Simulation summary

Calculations on a-Nb0.6P0.4O2.5 in contact with gallium nitride with dielectric-dependent PBE0 (remark: a learned potential made the glass) yield a calculated band-gap energy of the gate insulator of 5.762 eV.
With r2SCAN+rVV10 with HSE06 band edges, we obtain for selenium on the arsenic site in Sr3Al2As4 (space group C2/c, No. 15) (site 8f at 0.16 0.08 0.57) a donor level (+1/0) above Ev of 1.74 eV and a donor level (+1/0) below Ec of 0.04 eV.
With r2SCAN0, we obtain for Pb7SnTe8 (space group P4/mmm) (remark: doubtful: the k-mesh, or the interpolation on it, may be too coarse) a calculated lowest direct band-gap energy E_dir of 1.591 eV.
Calculations on Sr2RhF7 (space group P21/c, No. 14) with r2SCAN yield a nearest-neighbour bond length d(Rh–F) of 1.96 Å and a nearest-neighbour bond length d(Sr–F) of 2.32 Å.
With r2SCAN, we obtain for a neutral copper vacancy defect in Cu2HgIn2S5 (space group Cm, No. 8) (site 2a at 0.19 0 0.19, Cu-rich) an unrelaxed defect formation energy of 0.80 eV and a net magnetic moment change Δμ of 0.0 Bohr magnetons.
With r2SCAN, we obtain for Sr6YAl(BO3)6 (space group R-3) (at 300 K) a median mean free path Λ of thermal energy carriers of 25 nm, a median velocity of the phonons responsible for heat conduction of 3.1 km s⁻¹ and a median τph (heat carriers) of 7.1 ps.
With r2SCAN, we obtain for La2IrIn (space group Cmcm, No. 63) a reflectivity (450 nm) of 40 %, a reflectivity (550 nm) of 42 %, a reflectivity (633 nm) of 47 % and a reflectivity (650 nm) of 48 %.
Calculations on Cu11Ga (space group Cmmm, No. 65) with r2SCAN yield a ρλ along the worst axis of 8.52 ×10⁻¹⁶ Ω m².
With r2SCAN+U, we obtain for VP2O7 (space group P21, No. 4) a mean V spin moment together with the spin it induces in its surroundings of 1 Bohr magnetons.
Calculations on Ga2Bi2SeS (space group P2/m, No. 10) (2 + 2 superlattice) with r2SCAN+D3(BJ) yield a calculated energy band gap of 0.38 eV.
With r2SCAN+rVV10 with HSE06 band edges, we obtain for Pm-3m YB6(110) on I-42d CdSnP2(110) (remark: this method failed a lab check: a barrier's change between two metals on one substrate) an n-type Schottky barrier of 0.557 eV and a p-type Schottky barrier of 0.642 eV.
With r2SCAN, we obtain for AuGeNbO5 (space group P21/c, No. 14) an E_form of -1.83 eV/atom.
Calculations on La4BiTe7 (space group P-4m2, No. 115) with r2SCAN+rVV10 yield an unscreened Drude plasma frequency ħω_p of 4.70 eV, an unscreened plasma energy (minimum over polarisation directions) of 0.27 eV, an energy of the lowest-lying plasmon of 14.99 eV, an αs (opaque sample) of 54 %, a visible light transmittance of a 10 nm film of 55 % and a hyperbolic bandwidth of 1.25 eV.
With r2SCAN+rVV10, we obtain for Im-3m molybdenum (100) with a P42/nmc zirconia (001) overlayer (remark: this method missed its lab check) a film k-value (static, out-of-plane) of 17.5.
With r2SCAN, we obtain for PdCdSb (space group F-43m, No. 216) a volume per atom of 21.9 A^3/atom.
With r2SCAN, we obtain for Cd5HgSTe5 (space group Pmm2) a hole conductivity effective mass (directional harmonic mean) of 0.183 m₀.
Calculations on Ag4Al5 (space group P-1, No. 2) with r2SCAN yield a density of states at the Fermi level of 0.30 per eV per atom.
With r2SCAN+rVV10, we obtain for Al2GeBr8 (space group C2/m) a u_rms(Al) along a at 298 K of 0.162 Å, a root mean square displacement (RMSD) of Al along the crystallographic b axis at 298 K of 0.197 Å, a r.m.s. amplitude of thermal vibration of Al along the c-axis at T = 298 K of 0.150 Å, a u_rms(Ge) along a at 298 K of 0.165 Å, a root mean square displacement (RMSD) of Ge along the crystallographic b axis at 298 K of 0.220 Å and a r.m.s. amplitude of thermal vibration of Ge along the c-axis at T = 298 K of 0.158 Å.
Calculations on NaYbP2O7 (space group P21/c, No. 14) with r2SCAN yield a hole effective mass along the b axis of 22 m₀ and a hole mass along the a-axis of 24 m₀.
With r2SCAN+U, we obtain for Ba3YU2O9 (space group Cm, No. 8) an E above hull of 29 meV/atom and a volumetric mass density of 7.30 g/cm3.
Calculations on Sc2Co3Ga (space group P63/mmc, No. 194) with r2SCAN yield an E_form of -0.42 eV/atom.
With r2SCAN+rVV10, we obtain for R-3m yttrium oxyfluoride (0001) with a Pm-3m BaNbO3 (111) overlayer (remark: this method failed a lab check: work of separation) a work per unit area to separate the interface into two free surfaces of 1.00 J m⁻².
With r2SCAN+rVV10, we obtain for Zn3BeSe4 (space group P-43m) (temperature: 300) a κL along the highest-κ direction at 300 K (r2SCAN, BTE) of 16.45 W/(m K), a κL (avg., isotopically pure, 300 K, r2SCAN-BTE) of 17.75 W/(m K), a Γ_4ph/Γ_total of heat-carrying phonons at 300 K (r2SCAN, BTE) of 14.0 %, a mean free path above which phonons carry half of the heat at 300 K (Boltzmann transport, r²SCAN) of 138.8 nm, a r2SCAN-BTE κl ∥ a at 300 K of 16.45 W/(m K) and a r2SCAN lattice thermal conductivity κL in the b direction at 300 K from the phonon Boltzmann equation of 16.45 W/(m K).
With r2SCAN, we obtain for Lu3TlN (space group Pm-3m) an unscreened Drude plasma frequency ħω_p of 3.36 eV, an energy of the lowest-lying plasmon of 0.74 eV, an interband absorption onset energy of 0.97 eV, a width of the transparent region above the plasmon frequency of 0.23 eV, an αs (opaque sample) of 53 % and a visible light transmittance of a 10 nm film of 22 %.
With r2SCAN, we obtain for cesium iodate (space group R3m, No. 160) a static dielectric constant κ of 6.4.
Calculations on free carriers (electrons) in Sc3O3(PO4) (space group R3m, No. 160) with r2SCAN + SOC yield a Seebeck coefficient (1e+18 cm⁻³ doping, 300 K) of -761 μV K⁻¹, a Seebeck coefficient (1e+19 cm⁻³ doping, 300 K) of -563 μV K⁻¹, a Seebeck coefficient (1e+20 cm⁻³ doping, 300 K) of -364 μV K⁻¹ and a Seebeck coefficient (1e+21 cm⁻³ doping, 300 K) of -162 μV K⁻¹.
With r2SCAN, we obtain for YIrZn (space group Cmcm) (remark: metallic, and in good metals electrons carry most of the heat) a κe (Wiedemann–Franz, 300 K) of 24 W/(m K), a Pugh's ratio B/G of 2.59, a longitudinal sound velocity of 4.34 km s⁻¹, a transverse sound velocity of 2.19 km s⁻¹, an average sound speed v_avg of 2.46 km s⁻¹, a Debye temperature of 275 K and a minimum lattice thermal conductivity κ_min of 0.68 W/(m K).
Calculations on a (100)-oriented zinc selenite surface (space group Pbca, No. 61) (terminated by O over Se, from the bulk band edges) with HSE06 yield a surface ionization potential of 8.26 eV.
With r2SCAN+D3(BJ), we obtain for mercurous sulfate (space group P2/c, No. 13) a distance from sulfur to the closest atom in its first coordination shell of 1.457 Å and a d_max from S to its first coordination shell of 1.508 Å.
Calculations on a (10-14)-oriented AgZnAl2 surface (space group R-3m, No. 166) (terminated by AgZnAl2 over AgZnAl2) with r2SCAN yield a perpendicular relaxation of the outermost aluminum atoms away from the slab's central plane of 0.00 Å, a perpendicular relaxation of the outermost zinc atoms away from the slab's central plane of -0.02 Å and a perpendicular relaxation of the outermost silver atoms away from the slab's central plane of 0.13 Å.
Calculations on AgTa2O6 (space group P4/mmm, No. 123) with r2SCAN yield an ε′(633 nm) of 3.6 and an Im(ε) at 633 nm of 1.5.
With r2SCAN+rVV10 shifted to the HSE06 gap, we obtain for Ag2WSe4 (space group I-42m, No. 121) a calculated E_onset − Eg of 0.43 eV, a direct absorption edge (α = 10 μm⁻¹) of 2.19 eV, a direct optical absorption coefficient α at λ = 589 nm of 0.39 per μm and an ideal solar cell efficiency for a 0.5 μm thick absorber with direct absorption only of 15.6 %.